Computed values

compound, symmetry, functional, remark, result
Ga2Cu2SeS3, "C2, No. 5", DFT-r2SCAN, -, 46 component of the elastic stiffness tensor in Voigt notation -1.0 GPa
Mo2InKO8, "Pnma, No. 62", DFT-r2SCAN, elastically unstable, 11 component of the elastic stiffness tensor in Voigt notation 30.9 GPa; 12 component of the elastic stiffness tensor in Voigt notation 29.1 GPa; 13 component of the elastic stiffness tensor in Voigt notation -6.0 GPa; 22 component of the elastic stiffness tensor in Voigt notation 108 GPa; 23 component of the elastic stiffness tensor in Voigt notation 16.7 GPa; 33 component of the elastic stiffness tensor in Voigt notation 39.9 GPa
InMg2AgSe4, "Cm, No. 8", r2SCAN+rVV10, -, 46 component of the elastic stiffness tensor in Voigt notation -0.1 GPa
PtRuY4, "C2/c, No. 15", DFT-r2SCAN, -, 11 component of the elastic stiffness tensor in Voigt notation 91.0 GPa; 12 component of the elastic stiffness tensor in Voigt notation 45.7 GPa; 13 component of the elastic stiffness tensor in Voigt notation 49.1 GPa; 22 component of the elastic stiffness tensor in Voigt notation 94.2 GPa; 23 component of the elastic stiffness tensor in Voigt notation 41.1 GPa; 33 component of the elastic stiffness tensor in Voigt notation 113 GPa